Calculated properties

Compound, Symmetry, Functional, Drude plasma energy ħΩ_p [eV], "vF,rms [×10⁵ m/s]", λ × ρ0 [×10⁻¹⁶ Ω m²], "ħω_p,min [eV]", Maximum plasma frequency [eV], Figure of merit ρλ along the optimal transport axis [×10⁻¹⁶ Ω m²]
Sn2InAuBa, "I4mm, No. 107", DFT (r2SCAN), 5.16, 9.28, 18.1, 3.64, 5.77, 14.8
NiLa2Ge3, "Pmm2, No. 25", DFT (r2SCAN), 2.24, 3.59, 39.0, 2.17, 2.36, 37.6